Computed values

formula & space group & method & electronic density of states at the Fermi level N(E$_F$) [per eV per atom] \\
\hline
Ag5 Pd6 Sn1 & #10 & DFT-r2SCAN & 0.22 \\